- trifluorosulfonium tetrafluoroborate (P3̄, trigonal): HSE06+D3 magnetic moment 0.00 μB/formula unit
- Hf₆Fe₅Zn (Immm, orthorhombic): r2SCAN meta-GGA magnetic moment 0.00 μB/formula unit
- TiRhAs (Pnma, orthorhombic): r2SCAN+rVV10 magnetic moment 0.00 μB/formula unit
- AsSBr (P2₁/c, monoclinic): HSE06+D3 magnetic moment 0.00 μB/formula unit
- Tl₂TiO₃ (Pnma, orthorhombic): HSE06 hybrid DFT magnetic moment 0.00 μB/formula unit
- CaNi₄C (P6/mmm, hexagonal): r2SCAN meta-GGA magnetic moment 0.00 μB/formula unit
- Co3Ge7 (Im-3m): r2SCAN meta-GGA magnetic moment 0.00 μB/formula unit
- Ni₂PtSi₄ (Pnma, orthorhombic): r2SCAN meta-GGA magnetic moment 0.00 μB/formula unit
- Zr₂Al₄C₅ (R3̄m, rhombohedral): r2SCAN+rVV10 magnetic moment 0.00 μB/formula unit
- NiTa2O6 (Cmmm): rMGGAC (remark: not the ground state) magnetic moment 2.00 μB/formula unit
- Fe₄Pd (Fmmm, orthorhombic): DFT-LDA magnetic moment 9.93 μB/formula unit
- NbRu₃C (Pm3̄m, cubic): r2SCAN meta-GGA magnetic moment 0.00 μB/formula unit